Compound & Symmetry & System & Method & Remark & Result \\
\hline
hohmannite (Fe2O(SO4)2·8H2O) & P-1 & - & r2SCAN+U+rVV10 & - & maximum local magnetic moment 3.96 μ_B; spontaneous magnetization 0.00 T; magnetic energy difference ΔE = E_other − E_FM (lowest-energy other order) -123 meV per magnetic atom \\
AgCrSnSe3 & Cmcm & - & r2SCAN & - & magnetic moment 0.00 μB per atom \\
monoclinic FrCr5S8 (francium chromium sulfide) & #12 & - & r2SCAN shifted to the HSE06 gap & - & refractive index n at 20° from [100] (λ = 589 nm) 3.30; refractive index at 35° from [001] at a wavelength of 589 nm 3.34; n_b(589 nm) 3.46 \\
rhombohedral intermetallic Zr2AuGa3 & #166 & - & SOGGA11 & - & volume per atom 18.0 Å3/atom \\
amorphous silicon aluminum oxynitride (Al/(Si+Al) = 0.4, N/(N+O) = 0.31) & - & - & r2SCAN+rVV10 & a learned potential made the glass; this method failed its lab check; its conductivities tend to be low & Allen-Feldman thermal conductivity at 100 K 0.486 W/(m K); Allen-Feldman thermal conductivity at 150 K 0.752 W/(m K); Allen-Feldman thermal conductivity at 200 K 0.951 W/(m K); Allen-Feldman thermal conductivity at 250 K 1.10 W/(m K); Allen-Feldman thermal conductivity at 400 K 1.36 W/(m K); Allen-Feldman thermal conductivity at 500 K 1.45 W/(m K) \\
tetragonal PbMn(SO4)2 & #96 & - & r2SCAN+U & - & avg. on-site spring constant k of Pb 81 N/m; avg. on-site spring constant k of Mn 115 N/m; avg. on-site spring constant k of S 1208 N/m; avg. on-site spring constant k of O 351 N/m \\
MnNi3 & I4/mmm & (100) surface, 3.5 Å film & MEAM (force field) & not the ground state & surface energy per unit area 1.89 J/m2 \\
cubic intermetallic La7Tl & #225 & - & SevenNet-0 (machine-learned potential) & without LO-TO splitting & highest optical phonon frequency at Γ 52 cm^-1 \\
rhombohedral Sc2SnSb (scandium tin antimonide) & #166 & in the Sc2SnAs lattice & HSE06 & - & frequency of the lowest Γ-point optical mode (negative values denote imaginary frequencies) 121.9 cm^-1 \\
orthorhombic intermetallic Zr2Co2Ga & #71 & - & r2SCAN & - & real part of the relative permittivity at 633 nm -0.21; ε_2 at 633 nm 20 \\
tetragonal Hf2Ni2AlSb (hafnium nickel aluminum antimonide) & #122 & - & r2SCAN & - & rigidity modulus 87.5 GPa; elastic modulus (E) 217 GPa; negative ratio of transverse to axial strain 0.24; crystal density 9.66 g cm⁻³; incompressibility K 139 GPa; A^U 0.02 \\
monoclinic (NH3OH)2SiF6·2H2O & #15 & - & r2SCAN+rVV10 & - & E_hull 135 meV atom⁻¹; cohesive energy of the solid 3.82 eV/atom; crystal density 2.14 g cm⁻³ \\
RbRhSe2 & R-3m & - & r2SCAN & - & electron effective mass in the ab plane 0.30 m_0; electron effective mass along [001] 0.58 m_0 \\
zinc blende BeS & - & - & r2SCAN & - & rigidity modulus 70 GPa; elastic modulus (E) 169 GPa \\
orthorhombic CoCrO4 (cobalt chromium oxide) & #62 & - & r2SCAN+U & - & effective hole mass parallel to b 1.6 m_0; c-axis hole mass m_h,c 3.9 m_0 \\
triclinic C7H4AsF7N4S3 & #2 & - & r2SCAN+rVV10 & - & average Bader charge of C 0.26 e; average Bader charge of H 0.09 e; average Bader charge of As 3.26 e; average Bader charge of N -1.52 e; average Bader charge of S 1.86 e; average Bader charge of F -0.70 e \\